When a Mg-on-Si substitution in SiO₂ (I-42d) (on 1 of 16 sublattice sites) is calculated with r2SCAN+rVV10, the net spin moment of the cell is 2 μB and the largest spin moment on one atom is 0.376 μB.
When a N-on-Se substitution in SiSe₂ (I-42d) is calculated with r2SCAN+rVV10 with HSE06 band edges (remark: further charges may be stable), the unpaired electrons (charge 0) is 1 and the unpaired electrons (charge -1) is 0.00.
When the Ti₂O₃ (01-12) (R-3c)/IrO₂ (100) (P4₂/mnm) interface is calculated with r2SCAN+rVV10, the work of separation is 3.07 J/m², the shortest distance across is 1.81 Å and the contact potential is -3.23 eV.
When FrPt2Se3 (R-3m) is calculated with r2SCAN+rVV10, the distance to the next valence band is 0.03 eV.
When an In-on-Cd substitution in Rb₂Cd(SeO₃)₂ (R-3m) is calculated with HSE06 hybrid DFT, the transition level above valence band (+1/-1) is 3.96 eV and the transition level below conduction band (+1/-1) is 1.49 eV.
We ran r2SCAN meta-GGA on LaMg₂CrN₄ (Pmn2₁) and found that its mean Bader charge (La) is 1.88 e, its mean Bader charge (Mg) is 1.69 e, its mean Bader charge (Cr) is 1.76 e and its mean Bader charge (N) is -1.75 e.
We ran r2SCAN+rVV10 on Cs₂ThI₂Br₄ (I4/mmm) and found that its electron mass (along c) is 50 m_e.
We ran PBEsol+D3 on Ba₂CaAlGaP₄ (Cm) (remark: doubtful: the gap is so narrow that the bands may be inverted) and found that its mean electron effective mass is 0.28 m_e.
We ran r2SCAN+rVV10 on Al₂BiSb (I-42d) (temperature: 600 K) and found that its frequency below which heat is carried in 100 nm grains (50%) is 49 cm-1 and its frequency below which heat is carried in 100 nm grains (90%) is 99 cm-1.
We ran r2SCAN meta-GGA on FePt₂ (I4/mmm) and found that its electrons per atom (filled shells, Fe 3d) is 6.5, its band centre from the Fermi level (filled shells, Fe 3d) is -3.55 eV, its electrons per atom (filled shells, Pt 5d) is 9.0 and its band centre from the Fermi level (filled shells, Pt 5d) is -3.50 eV.
When SrLa₄As₅ (Immm) is calculated with r2SCAN+rVV10, the interband ε2 (0.5 eV) is 16, the interband ε2 (0.75 eV) is 5.4, the interband ε2 (1 eV) is 6.0, the interband ε2 (1.25 eV) is 7.2, the interband ε2 (1.5 eV) is 7.5 and the interband ε2 (2 eV) is 5.8.
We ran r2SCAN+rVV10 with HSE06 band edges on an I-on-Te substitution in NiAs-type MgTe (P6₃/mmc) (under the most favorable growth conditions for the defect) and found that its formation energy with Fermi level at valence band top (charge +1) is -1.06 eV and its formation energy with Fermi level at valence band top (charge 0) is 0.43 eV.
Experimentally, SrSeO4 (orthorhombic) has a density of 4.23 g/cm³. We ran r2SCAN meta-GGA on SrSeO₄ (I4₁/a) and found that its energy above hull is 9 meV/atom, its cohesive energy is 4.46 eV/atom and its density is 4.59 g/cm³.
We ran r2SCAN+rVV10 on TiN(001) on Sr-ended SrZrO3(010) (orthorhombic perovskite structure) (remark: this method failed a lab check: a work of adhesion's change between two substrates) and found that its work of separation is 0.960 J/m², its work of adhesion (at most twice the metal's surface energy) is 0.963 J/m² and its contact angle is 117 degrees.
When amorphous Al40Hf36Ta24 oxide is calculated with r2SCAN+rVV10 (remark: a learned potential made the glass), the mean Born charge (Al) is 3.05 e, the mean Born charge (Hf) is 4.90 e, the mean Born charge (O) is -2.26 e and the mean Born charge (Ta) is 5.56 e.
We ran r2SCAN meta-GGA on MgZn₂F₆ (P4₂/mnm) and found that its rms displacement along one axis at 0 K (Mg) is 0.050 Å, its rms displacement along one axis at 0 K (Zn) is 0.042 Å and its rms displacement along one axis at 0 K (F) is 0.062 Å.
We ran DFT (PBEsol) on the (010) surface of Y2ScAu (Imm2) (12.7 Å film) and found that its density of states within about 0.2 eV of the Fermi level is 1.481 states/eV per atom.
When Ag (001) bonded to Li₂O (111) is calculated with r2SCAN+rVV10 with HSE06 band edges, the electron barrier is 4.51 eV.
When CaCoPdSi2 (I-4m2) is calculated with r2SCAN meta-GGA, the net magnetic moment is 0.0 μB/atom.
We ran r2SCAN+U on Sr₂Fe₂O₅ (Pbam) and found that its electron density of states mass is 8.1 m_e, its effective density of conduction states at 300 K is 5.8e+20 per cm³, its distance to the next conduction band of its spin is 0.00 eV, its hole mass is 3.7 m_e, its hole density of states mass is 4.7 m_e and its effective density of valence states at 300 K is 2.6e+20 per cm³.
We ran r2SCAN with HSE06 band edges on the interface between crystalline V₃Mo and a-ZrO₂, with 4.5 O/nm² at the interface (remark: a learned potential made the glass; doubtful) and found that its hole barrier is 3.991 eV.
We ran r2SCAN meta-GGA on Mo₆FeNi₃N₂ (P2₁) and found that its net magnetic moment is 0.2 μB/atom.
When Mg₅Pd₄Zn (P4/mmm) is calculated with r2SCAN meta-GGA, the shear modulus is 32.1 GPa, the Young's modulus is 86.2 GPa, the Poisson ratio is 0.34, the density is 6.36 g/cm³, the hydrostatic bulk modulus is 90.6 GPa and the universal anisotropy index is 5.9.
We ran r2SCAN meta-GGA on MgNb₄O₁₀ (P1) and found that its largest shear thickness coupling k2 is 2.0 %, its largest clamped film e31f is 0.96 C/m² and its largest harvesting figure is 5.0 GPa.